With HSE06, we obtain for PbAl2S4 (I422) a HSE06 conduction-band complexity factor of 1, an effective mass m* of electrons along the axis of smallest mass from the HSE06 hybrid functional of 0.31 m_0, a HSE06 electron effective mass along the heaviest direction of 0.32 m_0, a HSE06 minimum direct CB1–CB2 splitting near the CBM of 0.63 eV, an assured electron Fermi-surface complexity factor Nv*K* at the HSE06 level of 1 and an assured electron density-of-states effective mass (HSE06) of 0.30 m_0.